First-principles data

Cs₂Ni₂US₄ (space group C2/m) by r2SCAN meta-GGA => absolute value of the spin moment μ_S at the Ni site (SOC included) 0.84 Bohr magnetons, absolute value of the spin moment μ_S at the U site (SOC included) 1.75 Bohr magnetons, net spin moment with SOC 0.11 μB per formula unit